Calculated properties

r2SCAN+rVV10 gives Na3Cl (space group #123) an abs. cross section per particle volume (small sphere in water, 400–700 nm) of 80 μm²/μm³ and an abs. cross section per particle volume (small sphere in water, 700–1350 nm) of 7.4 μm²/μm³.